- tetragonal RuCs4O4 (I4/m), (100) face, slab thickness = 17.0 Å: HISS (remark: not the ground state) largest single-site spin moment (m_max) 1.230 Bohr magnetons